DFT results

* 1T-PtS2: optB86b-vdW interlayer slip barrier per unit area 5.90 meV/Å^2, interlayer sliding barrier (at the harder gap if there are two) 5.90 meV/Å^2
* Te2Ti3 (I4/mmm, No. 139): r²SCAN+rVV10 interlayer slip barrier per unit area 5.97 meV/Å^2, interlayer sliding barrier (at the harder gap if there are two) 5.97 meV/Å^2
* Te5Zr (Cmcm, No. 63): r²SCAN+D4 interlayer slip barrier per unit area 2.95 meV/Å^2, interlayer sliding barrier (at the harder gap if there are two) 2.95 meV/Å^2
* AsPSe3 (P21/c): r²SCAN+D4 interlayer slip barrier per unit area 3.88 meV/Å^2, interlayer sliding barrier (at the harder gap if there are two) 3.88 meV/Å^2